Simulation summary

orthorhombic CrFe14Co (Cmmm, No. 65) was studied in DFT-r2SCAN, where its partial DOS of Cr 3d states at EF per eV and Cr atom equals 0.48, its partial DOS of Fe 3d states at EF per eV and Fe atom equals 0.43 and its partial DOS of Co 3d states at EF per eV and Co atom equals 0.16.
tetragonal HfZrIn2 (P4/mmm, No. 123) was studied in DFT-r2SCAN, where its partial DOS of Hf 5d states at EF per eV and Hf atom equals 0.90, its partial DOS of Zr 4d states at EF per eV and Zr atom equals 0.83, its partial DOS of In 5s states at EF per eV and In atom equals 0.023 and its partial DOS of In 5p states at EF per eV and In atom equals 0.17.